Computed values

| Compound | Symmetry | Theory | Result |
|---|---|---|---|
| RbMgRhCl6 | P312, #149 | r2SCAN+rVV10 | field gradient Vzz (Rb) -4.43 ×10²¹ V/m²; field gradient's asymmetry (Rb) 0.00; quadrupole coupling size (Rb) 14.3 MHz; highest NQR line (Rb) 7.15 MHz; field gradient Vzz (Mg) 0.30 ×10²¹ V/m²; field gradient's asymmetry (Mg) 0.00 |
| Sc3MgAu2 | Pmc2_1, #26 | r²SCAN | field gradient Vzz (Mg) 0.29 ×10²¹ V/m²; field gradient's asymmetry (Mg) 0.79; quadrupole coupling size (Mg) 1.39 MHz; highest NQR line (Mg) 0.382 MHz |
| ScFeC | Cmmm, #65 | r²SCAN | field gradient Vzz (Sc) 6.19 ×10²¹ V/m²; field gradient's asymmetry (Sc) 0.52; quadrupole coupling size (Sc) 32.9 MHz; highest NQR line (Sc) 6.86 MHz; field gradient Vzz (Fe) 4.71 ×10²¹ V/m²; field gradient's asymmetry (Fe) 0.74 |
| Fe4CoPt3 | I4/mmm, #139 | r²SCAN | field gradient Vzz (Fe) 0.73 ×10²¹ V/m²; field gradient Vzz (Co) 1.41 ×10²¹ V/m²; field gradient's asymmetry (Co) 0.00; quadrupole coupling size (Co) 14.3 MHz; highest NQR line (Co) 3.06 MHz |
| LaCu2GaAl | P4/nmm, #129 | r²SCAN | field gradient Vzz (La) 5.54 ×10²¹ V/m²; field gradient's asymmetry (La) 0.00; quadrupole coupling size (La) 27.6 MHz; highest NQR line (La) 5.91 MHz; field gradient Vzz (Ga) -4.91 ×10²¹ V/m²; field gradient's asymmetry (Ga) 0.00 |
| SrAg2MgF6 | P2_1/c, #14 | r²SCAN | field gradient Vzz (Ag) -4.10 ×10²¹ V/m²; field gradient's asymmetry (Ag) 0.57; field gradient Vzz (Sr) 3.34 ×10²¹ V/m²; field gradient's asymmetry (Sr) 0.43; quadrupole coupling size (Sr) 24.7 MHz; highest NQR line (Sr) 4.05 MHz |
| quadruple perovskite SrCu3Fe4O12 | Im-3, #204 | r2SCAN+U | field gradient Vzz (Sr) 0.79 ×10²¹ V/m²; field gradient's asymmetry (Sr) 0.05; quadrupole coupling size (Sr) 5.82 MHz; highest NQR line (Sr) 0.969 MHz; field gradient Vzz (Cu) -14.0 ×10²¹ V/m²; field gradient's asymmetry (Cu) 0.16 |
| La3Fe4Al2 | C2/m | r²SCAN | field gradient Vzz (Al) 2.97 ×10²¹ V/m²; field gradient's asymmetry (Al) 0.48; quadrupole coupling size (Al) 10.5 MHz; highest NQR line (Al) 3.03 MHz |
| Cs2SnH4F10 | P21/c | r²SCAN | field gradient Vzz (Cs) 2.26 ×10²¹ V/m²; field gradient's asymmetry (Cs) 0.57; quadrupole coupling size (Cs) 0.188 MHz; highest NQR line (Cs) 0.039 MHz; field gradient Vzz (Sn) -5.12 ×10²¹ V/m²; field gradient's asymmetry (Sn) 0.21 |
| Sr3MnTiO7 | I4mm, #107 | r2SCAN+U | field gradient Vzz (Mn) -5.65 ×10²¹ V/m²; field gradient's asymmetry (Mn) 0.00; quadrupole coupling size (Mn) 45.1 MHz; highest NQR line (Mn) 13.5 MHz; field gradient Vzz (Ti) 2.51 ×10²¹ V/m²; field gradient's asymmetry (Ti) 0.00 |
| Cs3NaPu2I9 | C2/m | r2SCAN+U | field gradient Vzz (Na) -0.20 ×10²¹ V/m²; field gradient's asymmetry (Na) 0.16; quadrupole coupling size (Na) 0.494 MHz; highest NQR line (Na) 0.248 MHz |
| La3NSe3 | C2/m, #12 | r2SCAN+rVV10 | field gradient Vzz (N) 1.46 ×10²¹ V/m²; field gradient's asymmetry (N) 0.62; quadrupole coupling size (N) 0.721 MHz; highest NQR line (N) 0.653 MHz |
| stannite-type Cu2HgSiTe4 | - | r2SCAN+rVV10 | field gradient Vzz (Cu) -0.60 ×10²¹ V/m²; field gradient's asymmetry (Cu) 0.00; quadrupole coupling size (Cu) 3.18 MHz; highest NQR line (Cu) 1.59 MHz; field gradient Vzz (Si) -0.22 ×10²¹ V/m²; field gradient's asymmetry (Si) 0.00 |
| Na8Sb2Se | Immm | r2SCAN+rVV10 | field gradient Vzz (Sb) -5.86 ×10²¹ V/m²; field gradient's asymmetry (Sb) 0.04; quadrupole coupling size (Sb) 77.0 MHz; highest NQR line (Sb) 23.1 MHz; field gradient Vzz (Se) 5.94 ×10²¹ V/m²; field gradient's asymmetry (Se) 0.47 |
| LaNi2GaSi | P4/nmm, #129 | r²SCAN | field gradient Vzz (La) 7.07 ×10²¹ V/m²; field gradient's asymmetry (La) 0.00; quadrupole coupling size (La) 35.2 MHz; highest NQR line (La) 7.54 MHz; field gradient Vzz (Ga) -3.49 ×10²¹ V/m²; field gradient's asymmetry (Ga) 0.00 |
| SrHfZrIr2 | I-4m2, #119 | r²SCAN | field gradient Vzz (Zr) 9.01 ×10²¹ V/m²; field gradient's asymmetry (Zr) 0.00; quadrupole coupling size (Zr) 38.3 MHz; highest NQR line (Zr) 11.5 MHz |
| CaMg4Pd5 | P4/mmm, #123 | r²SCAN | field gradient Vzz (Ca) -3.83 ×10²¹ V/m²; field gradient's asymmetry (Ca) 0.00; quadrupole coupling size (Ca) 3.78 MHz; highest NQR line (Ca) 0.810 MHz |
| CsTl2ScF6 | P2_1/c, #14 | r²SCAN | field gradient Vzz (Sc) 1.31 ×10²¹ V/m²; field gradient's asymmetry (Sc) 0.64; quadrupole coupling size (Sc) 6.97 MHz; highest NQR line (Sc) 1.43 MHz |
| Mg16Al12Ge | R3m, #160 | r²SCAN | field gradient Vzz (Ge) -9.02 ×10²¹ V/m²; field gradient's asymmetry (Ge) 0.00; quadrupole coupling size (Ge) 42.8 MHz; highest NQR line (Ge) 7.13 MHz |
| Na3MnCl6 | P21/c | r2SCAN+U | field gradient Vzz (Mn) -4.12 ×10²¹ V/m²; field gradient's asymmetry (Mn) 0.11; quadrupole coupling size (Mn) 32.8 MHz; highest NQR line (Mn) 9.83 MHz |
| C19H15NO4 | P-1, #2 | r2SCAN+rVV10 | field gradient Vzz (N) -8.15 ×10²¹ V/m²; field gradient's asymmetry (N) 0.14; quadrupole coupling size (N) 4.03 MHz; highest NQR line (N) 3.17 MHz |
| C18H15NO4 | P-1, #2 | r2SCAN+rVV10 | field gradient Vzz (N) -6.81 ×10²¹ V/m²; field gradient's asymmetry (N) 0.34; quadrupole coupling size (N) 3.37 MHz; highest NQR line (N) 2.81 MHz |
| Sc6BS5 | C2/m, #12 | r²SCAN | field gradient Vzz (B) -0.04 ×10²¹ V/m² |
| Rb2Pu(BO3)2 | R-3m, #166 | r2SCAN+U | field gradient Vzz (Rb) 4.09 ×10²¹ V/m²; field gradient's asymmetry (Rb) 0.02; quadrupole coupling size (Rb) 13.2 MHz; highest NQR line (Rb) 6.60 MHz; field gradient Vzz (B) 2.67 ×10²¹ V/m²; field gradient's asymmetry (B) 0.01 |
| EuPd2Pt3 | P6/mmm, #191 | r²SCAN | field gradient Vzz (Pd) -4.62 ×10²¹ V/m²; field gradient's asymmetry (Pd) 0.03 |
| Ag2Cr2TiS6 | P-31m | r²SCAN | field gradient Vzz (Ti) -0.022 ×10²¹ V/m²; quadrupole coupling size (Ti) 0.133 MHz; highest NQR line (Ti) 0.029 MHz; field gradient Vzz (S) -2.66 ×10²¹ V/m²; field gradient's asymmetry (S) 0.91 |
| C7H11CuI2N2 | C2/m, #12 | r2SCAN+rVV10 | field gradient Vzz (Cu) 1.44 ×10²¹ V/m²; field gradient's asymmetry (Cu) 0.25; quadrupole coupling size (Cu) 7.67 MHz; highest NQR line (Cu) 3.88 MHz |
| Tl3WBr8 | Cmc2_1, #36 | r2SCAN+U+rVV10 | field gradient Vzz (W) -27.4 ×10²¹ V/m²; field gradient's asymmetry (W) 0.10 |
| BaIn(BO3)F2 | P6_3/m, #176 | r²SCAN | field gradient Vzz (O) 5.57 ×10²¹ V/m²; field gradient's asymmetry (O) 0.11; quadrupole coupling size (O) 3.45 MHz; highest NQR line (O) 1.03 MHz; field gradient Vzz (F) 5.43 ×10²¹ V/m²; field gradient's asymmetry (F) 0.00 |
| Y6IO12 | R-3, #148 | r²SCAN | field gradient Vzz (Y) -12.1 ×10²¹ V/m²; field gradient's asymmetry (Y) 0.31; field gradient Vzz (I) -2.30 ×10²¹ V/m²; field gradient's asymmetry (I) 0.00; quadrupole coupling size (I) 38.3 MHz; highest NQR line (I) 11.5 MHz |
| Pd2IrTe4 | C2/m, #12 | r²SCAN | field gradient Vzz (Pd) 1.66 ×10²¹ V/m²; field gradient's asymmetry (Pd) 0.22; quadrupole coupling size (Pd) 26.5 MHz; highest NQR line (Pd) 7.87 MHz |
| SrAlO(BO3) | Pccn, #56 | r²SCAN | field gradient Vzz (Sr) 9.69 ×10²¹ V/m²; field gradient's asymmetry (Sr) 0.21; quadrupole coupling size (Sr) 71.4 MHz; highest NQR line (Sr) 11.9 MHz; field gradient Vzz (Al) -2.53 ×10²¹ V/m²; field gradient's asymmetry (Al) 0.42 |